Simulation summary

When Ni12Al3Sn (space group P4/mmm) is calculated with DFT-r2SCAN, the saturation magnetisation μ_0M_s is 0.19 T and the degree of spin polarisation at the Fermi energy is -62 %.
When AlCrS3 (space group Pnma) is calculated with DFT-r2SCAN, the mh* (∥ b) is 0.97 mₑ, the effective mass of holes in the a direction is 6.4 mₑ and the hole effective mass along the c axis is 30 mₑ.
When CsYSeS (space group P6_3mc) is calculated with r²SCAN+rVV10, the occupation n_5p per Cs atom is 6.0, the occupied Cs 5p band centre relative to the VBM is -8.16 eV, the occupation n_4d per Y atom is 1.7, the occupation n_4p per Se atom is 4.9, the occupied Se 4p band centre relative to the VBM is -1.25 eV and the occupation n_3p per S atom is 5.0.
When Ba4Sr3Ca2 (space group C2/m) is calculated with DFT-r2SCAN, the saturation magnetisation μ_0M_s is 0.010 T.
We ran DFT-r2SCAN on Cr2CoIr (space group Pmm2) and found that its Vzz at the Co nucleus is 1.92 ×10²¹ V/m², its Co-site field-gradient asymmetry parameter is 0.56, its Co quadrupolar coupling constant CQ (absolute value) is 19.5 MHz and its frequency of the uppermost Co NQR line is 4.04 MHz.
When Ag3AsSe3 (space group C2/c) is calculated with r²SCAN shifted to the HSE06 gap, the refractive index in the long-wavelength limit is 2.90, the ε∞ is 8.41, the index of refraction n for 589 nm light is 3.54, the Δn (long-wavelength limit) is 0.224, the birefringence value (Δn) at λ = 589 nm is 0.638 and the threshold energy for direct absorption of 1 per micrometer is 2.13 eV.
When Cu3AgO4 (space group Fmmm) is calculated with PBEsol+DMFT, the largest long-lived d-shell local moment in the paramagnetic state is 0.707 μ_B and the highest instantaneous on-site magnetic moment of the d electrons is 0.908 μ_B.
We ran r²SCAN+rVV10 with HSE06 band edges on substitutional P on the Se site (PSe) in BaSe3 (space group P-42_1m) (direct coordinates 0 0.5 0.17, Wyckoff symbol 2c) and found that its unpaired-spin count for q = +1 is 0.00, its unpaired-spin count for q = 0 is 1 and its unpaired-spin count for q = -1 is 0.00.
We ran DFT-r2SCAN on BaBe3O4 (space group P6322) and found that its E_f is -2.94 eV atom⁻¹.
When a neutral W vacancy in W3SeF16 (space group P1) is calculated with r²SCAN+rVV10, the ΔM_tot per vacancy is 0.00 μ_B.
We ran r²SCAN+U on CuFeO(PO4) (space group Pnma) (300 K) and found that its lattice thermal conductivity along the a axis within a single 100 nm grain is 2.2 W/(m K), its lattice thermal conductivity along the b axis within a single 100 nm grain is 4.3 W/(m K) and its grain-interior phonon thermal conductivity parallel to c at 100 nm grain size is 3.7 W/(m K).
We ran DFT-r2SCAN on Nb2Rh2InSb (space group I-42d) and found that its elastic modulus c11 is 253 GPa, its elastic modulus c12 is 124 GPa, its elastic modulus c13 is 125 GPa, its elastic modulus c33 is 252 GPa, its elastic modulus c44 is 69.3 GPa and its elastic modulus c66 is 70.0 GPa.
We ran r²SCAN shifted to the HSE06 gap on CaBeZr2N4 (space group Cmcm) and found that its a-axis refractive index at 589 nm is 3.34, its nb(589 nm) is 2.97 and its n (E ∥ c, λ = 589 nm) is 2.87.
When Sr3Ca4Bi4 (space group Immm) is calculated with r²SCAN+rVV10, the (ρλ)_max (worst transport axis) is 624 ×10⁻¹⁶ Ω m² and the spin polarization of the current is 99 %.
When double perovskite Ba2MgWO6 (space group Fm-3m) (600 K) is calculated with DFT-r2SCAN, the lattice thermal conductivity κL is 3.7 W/(m K), the lattice contribution to thermal conductivity in the isotopically pure limit is 3.7 W/(m K), the lattice thermal conductivity κL for 100 nm grains is 3.0 W/(m K), the lattice heat diffusivity is 1.3 mm²/s, the constant-volume heat capacity is 2.91 MJ/(m³ K) and the anharmonic phonon line width in % of frequency (heat-capacity-weighted average) is 3.7.
We ran DFT-r2SCAN on Sr2MgAl7 (space group P-4m2) and found that its elastic modulus c11 is 92.4 GPa, its elastic modulus c12 is 34.8 GPa, its elastic modulus c13 is 28.2 GPa, its elastic modulus c33 is 126 GPa, its elastic modulus c44 is 42.5 GPa and its elastic modulus c66 is 36.6 GPa.
When TlP (space group I4/m) (at 1 GPa) is calculated with DFT-HSE06, the calculated energy gap is 0.00 eV.
We ran r²SCAN+rVV10 on GeV3OS4 (space group P-1) and found that its density is 4.13 g/cm^3, its energy above the lowest-energy combination of other phases is 149 meV per atom and its cohesive energy is 4.99 eV atom⁻¹.
When BaB2O4 (space group R3c) (+1% uniaxial strain parallel to [0001]) is calculated with DFT-HSE06, the calculated energy gap is 6.57 eV. In the lab, unstrained BaB2O4 (β, R3c) shows a band gap of 6.24 eV (single crystal, 298 K, indirect, optical absorption edge).
When La2ScIr4Si3 (space group P-4m2) is calculated with DFT-r2SCAN, the reflectance at 450 nm is 46 %, the reflectance at 550 nm is 42 %, the reflectance at 633 nm is 40 % and the reflectance at 650 nm is 40 %.
We ran DFT-r2SCAN on a Li interstitial (Li(i)) in amorphous Al25Si12.5O62.5 (mean value for the sites sampled) (remark: the same calculation in HSE06 failed its lab check; a learned potential made the glass) and found that its (0/+) charge transition level above the VBM is 4.51 eV.
When FeGaO4 (space group I4_1md) ((001)-plane biaxial strain: +0.8%) is calculated with DFT-r2SCAN, the unit cell dimension a is 6.316 angstrom, the unit-cell edge length c is 5.762 angstrom, the density is 5.478 g/cm^3, the avg. NN distance rNN is 1.833 angstrom, the d_min(Ga–first shell) is 1.939 angstrom and the largest Ga–ligand distance in the first coordination shell is 1.956 angstrom.
We ran DFT-r2SCAN on SrCu (space group Pnma) and found that its real dielectric function ε1(633 nm) is -9.4 and its imaginary part of the relative permittivity at 633 nm is 9.5.
When the BeTe(001)/NiGe interface is calculated with r²SCAN with HSE06 band edges (remark: this method failed a lab check: a barrier's change between two contacts on one III–V crystal; this method failed a lab check: a barrier's change between two nitrides or other such compounds on Si or Ge), the electron barrier height is 1.66 eV and the hole barrier height is 0.745 eV.
When La2FeAgC (space group P4/mmm) is calculated with DFT-r2SCAN, the mean Bader effective charge QB of La is 1.45 e, the mean Bader effective charge QB of Fe is 0.00 e, the mean Bader effective charge QB of Ag is -1.17 e and the mean Bader effective charge QB of C is -1.72 e.
We ran DFT-HSE06 on Rb4Al5In (space group Imm2) ((001)-plane biaxial strain: +1%) and found that its calculated Eg^dir is 0.642 eV.
We ran DFT-r2SCAN on FrGaP (space group Immm) and found that its unit cell dimension a is 3.866 angstrom, its lattice parameter b is 9.748 angstrom and its unit-cell edge length c is 10.98 angstrom.
When Zr5Zn4Si4 (space group I4/m) is calculated with DFT-r2SCAN, the (ρλ)_max (worst transport axis) is 31.2 ×10⁻¹⁶ Ω m².
When P-3m1 Sc2C(0001) on Pnma IrGe(001) is calculated with r²SCAN+rVV10, the W_sep is 3.59 J m-2, the shortest nearest-neighbour distance across the interface is 2.50 angstrom and the work function difference (film minus the substrate) is -0.62 eV.
We ran r²SCAN+U on AgVF5 (space group C2/c) and found that its occupation n_4d per Ag atom is 9.9, its occupied Ag 4d band centre relative to the VBM is -0.81 eV, its occupation n_3d per V atom is 2.7, its occupied V 3d band centre relative to the VBM is -4.45 eV, its occupation n_2p per F atom is 5.5 and its occupied F 2p band centre relative to the VBM is -4.64 eV.
We ran r²SCAN+U on BiCoRhO6 (space group P312) and found that its colour parameter L* is 50, its CIELAB a* is 7, its CIE b* is -4 and its C* (CIELAB color) is 8.
We ran DFT-HSE06 on Hf2Ga (space group I4/mmm) (constrained to the Ti2Ga lattice) and found that its D(E) averaged from about 0.2 eV below to about 0.2 eV above EF is 0.335 states/eV per atom and its mean Fermi speed is 6.619 10⁵ m/s.